DFT results

Q: What does r2SCAN with HSE06 band edges give for V on Ca's site in Ca3SiO (space group Imma) (site 8g at 0.25 0.52 0.25)?
A: The unpaired electrons (charge 0) is 3.